Computed values

- Pt₂Cu₃Ga₈ (Cmmm): DFT-r2SCAN Pt 5d electron count per atom (filled states) 8.9, occupied Pt 5d band centre relative to E_F -4.19 eV, Cu 3d electron count per atom (filled states) 9.7, occupied Cu 3d band centre relative to E_F -3.72 eV, Ga 4s electron count per atom (filled states) 1.1, occupied Ga 4s band centre relative to E_F -6.86 eV
- DyNi₄Cd (F4̄3m): DFT-r2SCAN bulk modulus K 148 GPa
- imiterite (Ag₂HgS₂) (P2₁/c): DFT-r2SCAN elastic tensor component C11 75.0 GPa, elastic tensor component C12 58.8 GPa, elastic tensor component C13 50.2 GPa, elastic tensor component C22 94.7 GPa, elastic tensor component C23 57.7 GPa, elastic tensor component C33 75.0 GPa
- K₂Na₃OsO₆ (C2/m), recoil-free γ-ray resonance absorption by osmium-189: DFT-r2SCAN osmium isomer shift δ_IS (rel. to Ir-189 source) -1.80 mm/s
- C₁₂H₂₂CdCl₂N₄S₂ (P1̄): r2SCAN+rVV10 formation energy per atom -0.23 eV/atom
- Ni₃Bi₂ (P3̄m1): r2SCAN+rVV10 absorption cross section per unit volume of a small sphere in water from 400 to 700 nm 20 μm²/μm³, absorption cross section per unit volume of a small sphere in water from 700 to 1350 nm 5.9 μm²/μm³
- CaY₂Ni (P4/mmm): DFT-r2SCAN (remark: metallic, and in good metals electrons carry most of the heat) Pugh's ratio B/G 2.13, longitudinal wave speed c_L 4.13 km s⁻¹, shear sound velocity 2.22 km s⁻¹, mean sound speed 2.48 km s⁻¹, Debye temperature θ_D 243 K, κ_L,min 0.52 W/m·K
- Be5Te3Se2 (I-4m2), holes: HSE06 + spin-orbit coupling Seebeck coefficient S at room temperature and doping concentration 1e+18 cm⁻³ 373 μV/K, Seebeck coefficient S at room temperature and doping concentration 1e+19 cm⁻³ 193 μV/K, Seebeck coefficient S at room temperature and doping concentration 1e+20 cm⁻³ 84 μV/K, Seebeck coefficient S at room temperature and doping concentration 1e+21 cm⁻³ 33 μV/K
- Cu₃Ag (Cmcm): DFT-r2SCAN bare plasma frequency ω_pl 8.31 eV, rms electron group velocity at E_F 11.2 ×10⁵ m/s, interconnect figure of merit ρλ 8.28 ×10⁻¹⁶ Ω m², ħω_p,min 8.01 eV, plasma frequency along the direction where it is highest 8.49 eV, ρ_0λ along the best axis 8.01 ×10⁻¹⁶ Ω m²
- W₃MoSe₄S₄ (P6̄m2): r2SCAN+rVV10 and r2SCAN (remark: signs depend on the cell's orientation) piezoelectric coefficient d22 -0.2 pC/N
- Sr₂VO₄Cl (Pbcm), 600 K: DFT-r2SCAN frequency below which phonons contribute 50% of κ_L 58 cm^-1, frequency below which phonons contribute 90% of κ_L 252 cm^-1
- AlO (aluminum monoxide) (Imm2): DFT-HSE06 (remark: doubtful) m_e* 0.68 m₀
- GeMoTe6 (C2/m): r2SCAN+rVV10 Ge 4s electron count per atom (filled states) 1.6, occupied Ge 4s band centre relative to E_F -8.69 eV, Ge 4p electron count per atom (filled states) 2.4, Mo 4d electron count per atom (filled states) 5.3, occupied Mo 4d band centre relative to E_F -3.01 eV, Te 5s electron count per atom (filled states) 1.9
- Fe₄Nb₂O₉ (Cc): r2SCAN+U electron effective mass along a direction 19° from the reciprocal axis c* 2.3 m₀, electron effective mass at 19° from the a axis 3.9 m₀, electron effective mass along [010] 8.7 m₀
- Tl₂ThTe₃ (C2/m): r2SCAN+rVV10 m_e* 1.90 m₀
- Ti₇Bi₂ (P6̄2m): DFT-r2SCAN density of states at the Fermi level with spin-orbit coupling 0.75 per eV per atom
- SrCuBi (P6₃/mmc): r2SCAN+rVV10 solar absorptance of an opaque sample 54 %, fraction of daylight transmitted by a 10-nm-thick film 15 %, energy width ΔE of the hyperbolic window 0.00 eV, average interband ε₂ between 800 and 2500 nm 4.9
- NaKInGaF₆ (F4̄3m), sheared by +4.5% between the [001] and [110] axes: rVV10 calculated band gap E_g 3.90 eV
- rock-salt GeSe (Fm-3m), electrons: r2SCAN + spin-orbit coupling (remark: The undoped crystal's own electrons and holes change the coefficient by 10 μV/K or more up to 10¹⁹ per cm³ at 300 K, up to 10¹⁹ at 600 K and up to 10²⁰ at 900 K, and the second set's often at heavier doping and lower temperature too. Those values, of which some even have their sign reversed, hang on the gap, and on giving electrons and holes the same relaxation time. r2SCAN usually makes a gap too narrow. HSE06 gives these bands a gap of 0.14 eV) peak thermoelectric power factor per relaxation time at room temperature for a thermopower magnitude of 100 μV/K or more 15 ×10¹⁰ W/(m K² s)
- RbBrF₆ (rubidium hexafluorobromate) (R3̄): DFT-r2SCAN energy above the convex hull 0.0 meV per atom, cohesive energy per atom 2.50 eV/atom, calculated density 3.63 g cm⁻³
- R-3m PtCoO2(11-20) on Fm-3m TaN(100): r2SCAN+rVV10 work of separation 3.02 J m⁻², minimum interfacial distance 2.01 Å, contact potential across the interface 1.80 eV
- BC₇ (P6₃/mmc): r2SCAN+D4 elastic shear modulus 105 GPa, Young's modulus E 258 GPa
- Ti₂Pd₅Cu (I4/mmm): DFT-r2SCAN electric field gradient V_zz at Ti -1.32 ×10²¹ V/m², Ti quadrupolar asymmetry parameter η_Q 0.80, Ti quadrupolar coupling constant C_Q (absolute value) 7.88 MHz, highest pure quadrupole resonance frequency of titanium 1.57 MHz, electric field gradient V_zz at Cu -3.59 ×10²¹ V/m², Cu quadrupolar asymmetry parameter η_Q 0.00
- amorphous Zr67Hf33 oxide: r2SCAN+rVV10 (remark: a learned potential made the glass) harmonic vibrational heat capacity per unit mass at 100 K 0.146 J g⁻¹ K⁻¹, harmonic vibrational heat capacity per unit mass at 150 K 0.228 J g⁻¹ K⁻¹, harmonic vibrational heat capacity per unit mass at 200 K 0.292 J g⁻¹ K⁻¹, harmonic vibrational heat capacity per unit mass at 250 K 0.339 J g⁻¹ K⁻¹, harmonic vibrational heat capacity per unit mass at room temperature 0.373 J g⁻¹ K⁻¹, harmonic vibrational heat capacity per unit mass at 400 K 0.416 J g⁻¹ K⁻¹